With MACE-MPA-0 (machine-learned potential), we obtain for Hf2 Mo1 N4 Zr1 in P3m1 a conventional cell volume of 94.39 Å³ and a number of formula units Z of 1.

With PBEsol, we obtain for Cr2 N4 Nb1 W4 Zr1 in I4mm a conventional cell volume (24 atoms) of 277.4 Å³.

With r2SCAN, we obtain for In2SeS in Pmn21 a conventional cell volume (8 atoms) of 210.7 Å³.

With PBEsol, we obtain for LaLuO3 in P3m1 a conventional cell volume (5 atoms) of 71.54 Å³.

Calculations on MgIn2SeSTe2 in Cm with HSE06 yield a conventional cell volume of 444.7 Å³ and a number of atoms in the cell of 14.

With PET-MAD-S 1.6 (machine-learned potential), we obtain for Mg1 O4 Zn3 in P3m1 a conventional cell volume of 188.8 Å³ and a number of formula units Z of 2.

Calculations on Cs4MgCd5Te2S6 in P21 with r²SCAN+rVV10 yield a conventional cell volume of 1119 Å³ and a number of formula units Z of 2.

With AM05, we obtain for HgIn2Te4 in P-42m a conventional cell volume of 249.0 Å³ and a number of formula units Z of 1.

Calculations on Mg1 O1 Sc2 in P6_3/mmc with r2SCAN yield a conventional cell volume (Z = 2) of 139.1 Å³.

Calculations on C6 Ge5 W1 in C222 with PBEsol yield a conventional cell volume of 295.6 Å³ and a number of atoms in the cell of 24.

With r²SCAN+rVV10, we obtain for Ge2 Pt1 Sr2 Zn1 in P-6m2 a conventional cell volume (6 atoms) of 144.4 Å³ and a volume per atom of 24.06 Å³.

With r2SCAN, we obtain for Ba2 O3 Pb1 in P2_13 a conventional cell volume of 564.7 Å³ and a number of formula units Z of 4.

With PBE, we obtain for Cs3CrCl6 in P21/c a conventional cell volume (20 atoms) of 710.8 Å³.

With r2SCAN, we obtain for Zr2CoGe in P21/m a conventional cell volume of 142.2 Å³, a number of formula units Z of 2 and a volume per atom of 17.77 Å³.

With PBEsol, we obtain for Pt2B in P63/mmc a conventional cell volume (Z = 2) of 75.30 Å³.

Calculations on I5 Li2 Rb3 in Immm with SevenNet-l3i5+D3(BJ) (machine-learned potential) yield a conventional cell volume of 742.1 Å³, a number of formula units Z of 2 and a volume per atom of 37.10 Å³.

With rev-vdW-DF2, we obtain for In4GaAs3Sb2 in R3m a conventional cell volume (hexagonal axes) of 918.0 Å³, a number of formula units Z of 3 and a volume per atom of 30.60 Å³.

Calculations on Ga1 S2 in P1 with r2SCAN yield a conventional cell volume of 138.1 Å³ and a number of formula units Z of 2.

With r2SCAN, we obtain for Li4Au2InSn in I-42d a conventional cell volume of 544.0 Å³ and a number of atoms in the cell of 32.

Calculations on Hf1 N4 Ta2 V1 in P4mm with PBEsol yield a conventional cell volume (8 atoms) of 82.56 Å³.

Calculations on Cs2 Mn1 O8 Sn3 in R3m with HSE06 yield a conventional cell volume (hexagonal axes) of 764.4 Å³ and a number of formula units Z of 3.

With PBEsol, we obtain for Cs1 F4 Pd1 Rb1 in Pmmm a conventional cell volume of 155.0 Å³ and a number of formula units Z of 1.

Calculations on Al7 Ba2 Ga1 Ir2 in P2/m with r2SCAN yield a conventional cell volume of 259.4 Å³ and a number of formula units Z of 1.

Calculations on In2 La1 Rh1 in Cmcm with PBEsol yield a conventional cell volume of 359.4 Å³ and a number of atoms in the cell of 16.